{"formula": "Sr2PdCu2", "sg": "C2/m", "xc": "r²SCAN", "hull distance [meV atom⁻¹]": 50, "cohesive energy [eV per atom]": 3.34, "DOS(EF) [per eV per atom]": 0.41, "bare Sommerfeld coefficient [mJ/(mol K²)]": 4.85, "calculated density [g cm⁻³]": 5.48}
{"formula": "Dy4Ni2InGe4", "sg": "C2/m", "xc": "r²SCAN", "hull distance [meV atom⁻¹]": 0.0, "DOS(EF) [per eV per atom]": 0.29, "bare Sommerfeld coefficient [mJ/(mol K²)]": 7.6, "calculated density [g cm⁻³]": 9.02}
{"formula": "Zr6Ru5Cu", "sg": "Immm", "xc": "r²SCAN", "hull distance [meV atom⁻¹]": 22, "cohesive energy [eV per atom]": 6.40, "DOS(EF) [per eV per atom]": 0.38, "bare Sommerfeld coefficient [mJ/(mol K²)]": 10.7, "calculated density [g cm⁻³]": 8.91}
{"formula": "FePd12Al3", "sg": "P4/mmm", "xc": "r²SCAN", "hull distance [meV atom⁻¹]": 40, "cohesive energy [eV per atom]": 4.53, "DOS(EF) [per eV per atom]": 0.72, "bare Sommerfeld coefficient [mJ/(mol K²)]": 27.0, "calculated density [g cm⁻³]": 10.14}
{"formula": "CoNiB", "sg": "Fdd2", "xc": "r²SCAN", "hull distance [meV atom⁻¹]": 119, "cohesive energy [eV per atom]": 5.31, "DOS(EF) [per eV per atom]": 0.60, "bare Sommerfeld coefficient [mJ/(mol K²)]": 4.23, "calculated density [g cm⁻³]": 7.73}
{"formula": "La4YS7", "sg": "Cm", "xc": "r2SCAN+rVV10", "hull distance [meV atom⁻¹]": 38, "cohesive energy [eV per atom]": 6.05, "DOS(EF) [per eV per atom]": 0.14, "bare Sommerfeld coefficient [mJ/(mol K²)]": 4.1, "calculated density [g cm⁻³]": 4.66}
{"formula": "Mg2Zr", "sg": "I4/mmm", "xc": "r²SCAN", "hull distance [meV atom⁻¹]": 12, "DOS(EF) [per eV per atom]": 0.35, "bare Sommerfeld coefficient [mJ/(mol K²)]": 2.46, "calculated density [g cm⁻³]": 3.48}
{"formula": "Mg7PtGe2", "sg": "P3m1", "xc": "r²SCAN", "hull distance [meV atom⁻¹]": 68, "cohesive energy [eV per atom]": 2.93, "DOS(EF) [per eV per atom]": 0.21, "bare Sommerfeld coefficient [mJ/(mol K²)]": 5.0, "calculated density [g cm⁻³]": 4.18, "SOC-corrected formation energy [eV per atom]": -0.386}